DFT results

We ran r²SCAN+U+rVV10 on NiFeO2(OH) (R3m) and found that its total spin moment is 0.00 μB per formula unit.

We ran DFT-PBEsol on Cs3Cr2F12 (R3m) (remark: the magnetic order is undecided) and found that its net moment m per formula unit is 3.00 μB.